K2HF (No. 166) was studied in r2SCAN shifted to the HSE06 gap, where its onset of direct absorption at 1 per μm equals 5.67 eV, its calculated onset above band gap equals 0.94 eV, its onset of direct absorption at 10 per μm equals 5.88 eV, its direct absorption at 589 nm equals 0.00 per μm and its efficiency of an ideal solar cell 0.5 μm thick by direct absorption equals 0.0 %.
Within r2SCAN+rVV10, SnCuNa3Se4 (No. 14) is found to have an electrons per atom (filled shells, Cu 3d) of 9.8, a band centre from the valence band top (filled shells, Cu 3d) of -1.32 eV, an electrons per atom (filled shells, Sn 5s) of 1.3, a band centre from the valence band top (filled shells, Sn 5s) of -8.43 eV, an electrons per atom (filled shells, Sn 5p) of 2.1 and an electrons per atom (filled shells, Se 4p) of 4.9.
Within DFT-r2SCAN, WAgCa2O6 (No. 1) is found to have a net moment of 0.00 μB/atom.
Ir2ZrCa (No. 123) (-4.5% (001) biaxial strain, out-of-plane dimension fixed) was studied in DFT-r2SCAN, where its mean distance to the nearest neighbour equals 2.775 Å, its shortest distance from Ca to its first shell of neighbours equals 2.945 Å and its longest distance from Ca to its first shell of neighbours equals 3.584 Å.
Within DFT-PBEsol, Ba2Ag4Zn2SiGe (Pmm2) (1 + 1 superlattice) is found to have an energy of formation of -0.21 eV/atom.
WAl6Sr4O16 (No. 217) was studied in DFT-r2SCAN, where its energy above hull equals 22 meV/atom, its cohesive energy equals 6.25 eV/atom, its density equals 3.65 g/cm³ and its formation energy with spin-orbit coupling equals -3.205 eV/atom.
Within DFT-r2SCAN, ZnRh3 (No. 65) is found to have a permittivity at 633 nm (ε1) of -24 and a permittivity at 633 nm (ε2) of 21.
Within DD-RSH-CAM, N vacancy in gamma-Si3N4 (Fd-3m) is found to have a transition level below conduction band (0/-1) of 0.47 eV.
Within N12, AuPtLaMg (No. 160) is found to have an energy of formation of -0.77 eV/atom.
In4NPAs2 (No. 156) (under an applied pressure of 1 GPa) was studied in DFT-r2SCAN, where its volume equals 24.0 Å³/atom.
Within DFT-r2SCAN, HfRbCs2OF5 (No. 107) is found to have an energy of formation of -3.37 eV/atom.
Within DFT-PBEsol, GaBaPO (No. 156) is found to have a lowest optical phonon at the zone centre (negative if imaginary) of 87.42 cm⁻¹, a mean electronic relative permittivity of 7.836 and a long-wavelength refractive index (mean over directions) of 2.799.
Within r2SCAN+rVV10, amorphous Ge46Si17Se37 (remark: a learned potential made the glass; this method failed its lab check; its conductivities tend to be low) is found to have a Allen-Feldman thermal conductivity (100 K) of 0.199 W/(m K), a Allen-Feldman thermal conductivity (150 K) of 0.218 W/(m K), a Allen-Feldman thermal conductivity (200 K) of 0.226 W/(m K), a Allen-Feldman thermal conductivity (250 K) of 0.230 W/(m K), a Allen-Feldman thermal conductivity (400 K) of 0.235 W/(m K) and a Allen-Feldman thermal conductivity (500 K) of 0.236 W/(m K).
Ni5YGe3 (No. 62) was studied in DFT-r2SCAN, where its shear modulus equals 57.0 GPa, its Young's modulus equals 153 GPa, its Poisson ratio equals 0.34, its density equals 8.10 g/cm³, its hydrostatic bulk modulus equals 159 GPa and its universal anisotropy index equals 0.61.
Within DFT-r2SCAN, Pt5Rh2Fe (No. 69) is found to have a mean Bader charge (Fe) of 0.97 e, a mean Bader charge (Rh) of 0.17 e and a mean Bader charge (Pt) of -0.26 e.
TiNbRu3Al (Amm2) was studied in DFT-PBEsol, where its elastic Debye temperature equals 496.7 K.
Within DFT-r2SCAN, Ga3AgY4 (No. 123) is found to have an electrons per atom (filled shells, Y 4d) of 2.1, a band centre from the Fermi level (filled shells, Y 4d) of -2.15 eV, an electrons per atom (filled shells, Ag 4d) of 9.7, a band centre from the Fermi level (filled shells, Ag 4d) of -5.27 eV, an electrons per atom (filled shells, Ga 4s) of 1.2 and a band centre from the Fermi level (filled shells, Ga 4s) of -6.39 eV.
Within r2SCAN+rVV10, a fcc Pt(100)/monoclinic HfO2(111) junction, fit 2 (remark: this method failed a lab check: work of separation) is found to have a work of separation of 1.45 J/m².
Within DFT-r2SCAN, a (112)-oriented SnNi2Dy2 surface (No. 71) is found to have an adsorption energy of whole N2 in r2SCAN of -1.03 eV.
Within r2SCAN + SOC, GaInMgTe4 (No. 82) is found to have a undoped carriers of each sign (900 K) of 9.1e+15 per cm³.
Within GW (G₀W₀@r2SCAN), fluorite-type barium fluoride (+0.8% (110) biaxial strain) is found to have a calculated smallest direct gap of 9.901 eV. As measured, unstrained BaF2 (fluorite, Fm-3m) has a smallest direct gap of 11.0 eV (single crystal, Γ15-Γ1 interband transition, above exciton peak, reflection spectra).
Within DFT-r2SCAN, Ca2Pd3Sn2 (R3m) is found to have a resistivity times mean free path along worst axis of 16.0 ×10⁻¹⁶ Ω m².
Ca3CoO (Pm-3m) (spins parallel) was studied in DFT-PBEsol, where its lattice constant a equals 4.674 Å, its density equals 3.173 g/cm³ and its mean distance to the nearest neighbour equals 2.531 Å.
CdMgTe2 (No. 160) (-1% [0001] uniaxial strain) was studied in DFT (LDA), where its calculated band gap equals 1.10 eV.